First-principles data

r2SCAN meta-GGA run on CoF6InNa (No. 150) (remark: another spin order may be lower) finished: total magnetic moment = 3.00 μB per formula unit
r2SCAN meta-GGA run on Cs2F6MnPd (No. 225) finished: total magnetic moment = 7.0 μB per formula unit
DFT-LDA run on BaNi2O7Sn2 (No. 139) (remark: not the ground state) finished: total magnetic moment = 2.85 μB per formula unit
HSE06 hybrid DFT run on CuK2Se3Y (No. 11) finished: total magnetic moment = 0.00 μB per formula unit